DFT results

crystal & symmetry & functional & remark & net moment per formula unit [μB] \\
\hline
Co$_{6}$Al$_{5}$Ge & Cmmm, no. 65 & AM05 & other calculations of this phase find no net moment & 1.23 \\
La$_{2}$Co$_{3}$Ge & R$\bar{3}$m, no. 166 & r²SCAN & - & 0.00 \\
Re3CN & R3m & r²SCAN & - & 0.00 \\
Cs$_{4}$CrSe$_{4}$ & I$\bar{4}$2m, no. 121 & HSE03 & another spin order may be lower & 2.00 \\
Na$_{9}$CeSi$_{4}$S$_{12}$ & C2, no. 5 & r²SCAN & - & 0.00 \\
RbNbF6 & Cmcm & GGA-PBE & - & 0.00 \\
GdRh$_{3}$Si$_{2}$ & Imma, no. 74 & r²SCAN & - & 7.07 \\
GdNi$_{4}$In & F$\bar{4}$3m, no. 216 & r²SCAN & - & 6.81 \\
CrSiTe$_{3}$ & R$\bar{3}$, no. 148 & HSE & - & 3.0 \\
Li2BiIO5 & P-1 & r²SCAN & - & 0.00 \\
Ca$_{2}$Mn$_{2}$C$_{3}$ & C2/m, no. 12 & r²SCAN & - & 0.00 \\
Rb$_{2}$MnCl$_{4}$ & I4/mmm, no. 139 & HSE & - & 0.00 \\
CrCoPt2 & I4/mmm & optPBE-vdW & not the ground state & 3.52 \\
MnAuGa$_{2}$ & Pmma, no. 51 & r²SCAN & another spin order may be lower & 2.95 \\
ZnGa$_{2}$Ge$_{2}$O$_{8}$ & Cmce, no. 64 & r²SCAN & - & 0.00 \\
Cu$_{2}$F$_{3}$ & R$\bar{3}$c, no. 167 & HSEsol & another spin order may be lower & 1.0 \\